Computed values

1. SnAu3Ag (Cm): DFT-r2SCAN average bond length from Ag to its 12 closest atoms 2.973 Å, average bond length from Au to its 12 closest atoms 2.974 Å